{"compound": "BaPb5O6", "space_group": "C2/m", "method": "GGA-PBEsol", "conventional cell volume [Å³]": 439.5, "number of atoms in the cell": 24}